First-principles data

Crystal  Space group  System  Theory  Remark  Result
zinc-blende boron nitride  -  S–vacancy complex (S_N–V_B)  DFT-r2SCAN  -  binding energy (positive if they attract) (S_N(+1) + v_B(0) → S_N–v_B(+1)) 2.49 eV; binding energy (positive if they attract) (S_N(+1) + v_B(-2) → S_N–v_B(-1)) 4.17 eV
cubic Sc2O3  Ia-3  F on O's site next to Si on Sc's site  PBE0  -  binding energy (positive if they attract) (F_O(+1) + Si_Sc(+1) → F_O–Si_Sc(+2)) 0.20 eV; binding energy (positive if they attract) (F_O(+1) + Si_Sc(-1) → F_O–Si_Sc(0)) 0.98 eV; binding energy (positive if they attract) (F_O(-1) + Si_Sc(-1) → F_O–Si_Sc(-2)) 1.07 eV
ZrSiO4 (zirconium silicate)  I41/amd, no. 141  N–P complex (N_O–P_Si)  DFT-HSE06  -  binding energy (positive if they attract) (Fermi level at mid-gap) 1.00 eV; binding energy (positive if they attract) (between neutral defects) 4.49 eV
quartz-type germanium dioxide  -  vacancy–H complex (V_O–H_i)  DFT-r2SCAN  v_O–H_i(+3) may not be converged  binding energy (positive if they attract) (v_O(+2) + H_i(+1) → v_O–H_i(+3)) -0.75 eV
beta-Ga2O3  C2/m  Al on Ga's site next to Fe on Ga's site  DFT-HSE06  -  binding energy (positive if they attract) (Fermi level at the host's own trapped hole's level) 0.01 eV; binding energy (positive if they attract) (Fermi level at mid-gap) 0.02 eV; binding energy (positive if they attract) (Fermi level at the conduction band's bottom) 0.04 eV; binding energy (positive if they attract) (between neutral defects) 0.02 eV
alpha-quartz silica  -  As–B complex (As_Si–B_Si)  PBE0  the host may rearrange around As_Si–B_Si(-2)  binding energy (positive if they attract) (As_Si(-1) + B_Si(-1) → As_Si–B_Si(-2)) -0.50 eV
monoclinic HfO2  P21/c  Ca on Hf's site next to N on O's site  DFT-HSE06  the host may rearrange around N_O(+3)  binding energy (positive if they attract) (Ca_Hf(-2) + N_O(+3) → Ca_Hf–N_O(+1)) 2.29 eV
wurtzite AlN  P63mc  S on N's site next to a vacancy of N  DFT-HSE06  -  binding energy (positive if they attract) (S_N(+1) + v_N(+2) → S_N–v_N(+3)) -0.85 eV; binding energy (positive if they attract) (S_N(+1) + v_N(+1) → S_N–v_N(+2)) -0.35 eV; binding energy (positive if they attract) (S_N(+1) + v_N(0) → S_N–v_N(+1)) 0.49 eV; binding energy (positive if they attract) (S_N(+1) + v_N(-1) → S_N–v_N(0)) 1.22 eV; binding energy (positive if they attract) (S_N(0) + v_N(-1) → S_N–v_N(-1)) 1.67 eV; binding energy (positive if they attract) (S_N(0) + v_N(-2) → S_N–v_N(-2)) 1.69 eV
ordered Hf0.5Zr0.5O2  Pc, no. 7  Ga–Sc complex (Ga_Hf–Sc_Hf), atomically ordered alloy  DFT-r2SCAN  the host may rearrange around Ga_Hf–Sc_Hf(+1); a lower state of Ga_Hf–Sc_Hf(+1) may be missing; the host may rearrange around Ga_Hf(+1)  binding energy (positive if they attract) (Ga_Hf(+1) + Sc_Hf(0) → Ga_Hf–Sc_Hf(+1)) 0.64 eV
monoclinic ZrO2  P21/c  Cl on O's site next to N on O's site  DFT-HSE06  the host may rearrange around Cl_O–N_O(+2)  binding energy (positive if they attract) (Cl_O(+1) + N_O(+1) → Cl_O–N_O(+2)) 0.47 eV
c-indium oxide  -  C–Si complex (C_O–Si_In)  PBE0  C_O–Si_In(+3) has rearranged away from the named sites  binding energy (positive if they attract) (C_O(+2) + Si_In(+1) → C_O–Si_In(+3)) 1.29 eV
B4 zinc oxide  -  F–In complex (F_O–In_Zn)  PBE0  -  binding energy (positive if they attract) (F_O(+1) + In_Zn(+1) → F_O–In_Zn(+2)) -0.77 eV